When Ru3MgY2 (space group P63/mmc, no. 194) is calculated with r2SCAN meta-GGA, the width of hyperbolic range is 0.00 eV and the mean interband ε2 from 800 to 2500 nm is 42. When SnRhPd2 (space group I-4m2, no. 119) is calculated with r2SCAN meta-GGA, the width of hyperbolic range is 0.00 eV and the mean interband ε2 from 800 to 2500 nm is 32. When Pd4YGe (space group Pmma, no. 51) is calculated with r2SCAN meta-GGA, the width of hyperbolic range is 0.00 eV and the mean interband ε2 from 800 to 2500 nm is 38. We ran r2SCAN meta-GGA on Ga3RhCa2 (space group R-3m, no. 166) and found that its width of hyperbolic range is 0.00 eV and its mean interband ε2 from 800 to 2500 nm is 37.